Simulation summary

formula & space group & method & mean electron effective mass [electron masses] \\
\hline
HfNiGe & F-43m & PBE & 0.64 \\